Computed values

With GGA-PBEsol, we obtain for CuAl₂PSe₂ (space group I4̄m2) a unit-cell volume of 252.4 Å³ and a number of formula units Z of 2.

Calculations on BaLa₂O₄ (space group Fd3̄m) with r2SCAN+rVV10 yield a unit-cell volume of 1144 Å³ and a number of atoms in the cell of 56.

Calculations on Li₃MgN (space group P3̄m1) with r2SCAN meta-GGA yield a unit-cell volume of 151.2 Å³ and a number of atoms in the cell of 10.

With r2SCAN+rVV10, we obtain for Na₄ZnAs₂ (space group R3̄m) a unit-cell volume (hexagonal axes, 21 atoms) of 552.5 Å³.

Calculations on K₄Ta₂Se₉ (space group Pc) with SCAN yield a unit-cell volume of 1020 Å³, a number of atoms in the cell of 30 and a volume per atom of 34.00 Å³.

With DFT-LDA, we obtain for CsSrF3 (space group Pm-3m) a unit-cell volume (5 atoms) of 100.7 Å³ and a volume per atom of 20.15 Å³.

Calculations on C₆H₆BFO₂ (space group P2₁/c) with r2SCAN+D3(BJ) yield a unit-cell volume of 594.7 Å³ and a number of formula units Z of 4.

With r2SCAN meta-GGA, we obtain for Ti₂₀CrAl₁₁ (space group P4/mmm) a unit-cell volume (Z = 1) of 524.8 Å³.

Calculations on MgPdTe (space group F4̄3m) with r2SCAN meta-GGA yield a unit-cell volume of 257.4 Å³ and a number of formula units Z of 4.

Calculations on rock-salt CaS (space group Fm-3m) with GGA-PBE yield a unit-cell volume (Z = 4) of 188.4 Å³ and a volume per atom of 23.55 Å³.

Calculations on Ge3MoTe3O2F16 (space group P1) with r2SCAN+rVV10 yield a unit-cell volume (Z = 2) of 773.5 Å³.

Calculations on B2 ScAl (space group Pm3̄m) with AM05 yield a unit-cell volume of 37.77 Å³ and a number of formula units Z of 1.